Crystal & Space group & Theory & Result \\
\hline
Na2 O6 Pd2 Zn1 & C2/m, no. 12 & DFT-r2SCAN & average Bader volume of Na 8.1 Å³; average Bader volume of Zn 8.9 Å³; average Bader volume of Pd 11.2 Å³; average Bader volume of O 13.6 Å³ \\
Bi1 Se3 Si2 Y6 & C2/m, no. 12 & r2SCAN+rVV10 & average Bader volume of Y 16.3 Å³; average Bader volume of Si 34.7 Å³; average Bader volume of Bi 39.8 Å³; average Bader volume of Se 33.5 Å³ \\
Mo1 Ru3 & P6$_{3}$/mmc, no. 194 & DFT-r2SCAN & average Bader volume of Mo 12.6 Å³; average Bader volume of Ru 14.4 Å³ \\
RbCu2Br2Cl & Cmcm & r2SCAN+rVV10 & average Bader volume of Rb 27.8 Å³; average Bader volume of Cu 14.2 Å³; average Bader volume of Br 36.3 Å³; average Bader volume of Cl 25.6 Å³ \\
Al3 La2 Sn3 & Pmmm, no. 47 & DFT-r2SCAN & average Bader volume of La 22.7 Å³; average Bader volume of Al 21.9 Å³; average Bader volume of Sn 29.4 Å³ \\
LaMgBi2 & P4/mmm & r2SCAN+rVV10 & average Bader volume of La 24.1 Å³; average Bader volume of Mg 11.5 Å³; average Bader volume of Bi 40.6 Å³ \\
Bi1 H1 O6 Se2 & Cmc2$_{1}$, no. 36 & r2SCAN+rVV10 & average Bader volume of Bi 19.1 Å³; average Bader volume of H 3.8 Å³; average Bader volume of Se 15.3 Å³; average Bader volume of O 15.7 Å³ \\
Br1 Gd3 S8 Si2 & C2/c, no. 15 & DFT-r2SCAN & average Bader volume of Gd 16.9 Å³; average Bader volume of Si 5.2 Å³; average Bader volume of S 27.2 Å³; average Bader volume of Br 35.8 Å³ \\
La1 Lu1 O3 & R$\bar{3}$c, no. 167 & DFT-r2SCAN & average Bader volume of La 19.4 Å³; average Bader volume of Lu 11.4 Å³; average Bader volume of O 14.3 Å³ \\
Ag1 Mg1 Rb1 S2 & Cmme, no. 67 & r2SCAN+rVV10 & average Bader volume of Rb 28.6 Å³; average Bader volume of Ag 23.5 Å³; average Bader volume of Mg 6.0 Å³; average Bader volume of S 34.2 Å³ \\
F1 N1 Ti1 & Pmmn, no. 59 & r2SCAN+rVV10 & average Bader volume of Ti 7.3 Å³; average Bader volume of N 12.9 Å³; average Bader volume of F 13.8 Å³ \\
H2 Pa1 Sb1 & R$\bar{3}$m, no. 166 & DFT-r2SCAN & average Bader volume of Pa 19.6 Å³; average Bader volume of Sb 28.2 Å³; average Bader volume of H 5.6 Å³ \\